Simulation summary

At the DFT-PBEsol level, orthorhombic perovskite NbKO3 (-1.6% equibiaxial strain in (010)) shows a lowest optical phonon at the zone centre (negative if imaginary) of 155.1 cm⁻¹, a mean electronic relative permittivity of 5.545 and a long-wavelength refractive index (mean over directions) of 2.355. As measured, unstrained NbKO3 (Amm2) has an electronic permittivity of 4.69 and a refractive index of 2.33 (at 633 nm).

At the DFT-PBEsol level, InK2I5 in C2, No. 5 shows a lowest optical phonon at the zone centre (negative if imaginary) of 11.59 cm⁻¹, a mean electronic relative permittivity of 3.538 and a long-wavelength refractive index (mean over directions) of 1.881.